formula	space group	system	theory	result
hexagonal CaS	P63/mmc	-0.5% [11-20] uniaxial strain	BEEF-vdW	strain energy Es 0.191 meV atom⁻¹; uniaxial stress σ (positive in tension) -0.436 GPa
B2 TiCo	-	+2% (110) biaxial strain	PET-OMat-S (machine-learned potential)	strain energy Es 7.797 meV atom⁻¹; average in-plane stress (tensile positive) 4.591 GPa
tetragonal MgCd2HgS4	I-42m	-1% (001) biaxial strain	DFT (PBEsol)	strain energy Es 0.725 meV atom⁻¹; average in-plane stress (tensile positive) -0.482 GPa
tetragonal CdSnZn2Te4	I-4	(001)-plane biaxial strain: +1.5%, cell clamped out of plane	PET-MAD-S 1.6 (machine-learned potential)	strain energy Es 3.911 meV atom⁻¹; average in-plane stress (tensile positive) 1.194 GPa
MgZn4Se3Te2	R3m	+2% biaxial strain in the (0001) plane	DFT (r2SCAN)	strain energy Es 6.587 meV atom⁻¹; average in-plane stress (tensile positive) 1.975 GPa
TiO2-B	-	shear strain of +2.25% between the [001] and [010] directions	DFT (r2SCAN)	strain energy Es 1.191 meV atom⁻¹; shearing stress 1.420 GPa
tetragonal CoNi5	P4/mmm	+0.8% [110] uniaxial strain	MACE-MPA-0 (machine-learned potential)	strain energy Es 0.362 meV atom⁻¹; uniaxial stress σ (positive in tension) 1.334 GPa
Ag2PdO2	Immm	+2% biaxial strain in the (010) plane	r2SCAN+rVV10	strain energy Es 4.902 meV atom⁻¹; average in-plane stress (tensile positive) 2.927 GPa